DFT results

glassy Hf0.58La0.21Si0.21O1.895 was studied in r2SCAN+rVV10 (remark: a learned potential made the glass), where its harmonic phonon specific heat at 500 K equals 0.374 kJ/(kg K) and its harmonic phonon specific heat at 600 K equals 0.388 kJ/(kg K). amorphous C55Si45 at 2.660 g/cm³ was studied in r2SCAN+rVV10 (remark: a learned potential made the glass; the glass is under strong stress), where its harmonic phonon specific heat at 500 K equals 1.04 kJ/(kg K) and its harmonic phonon specific heat at 600 K equals 1.11 kJ/(kg K).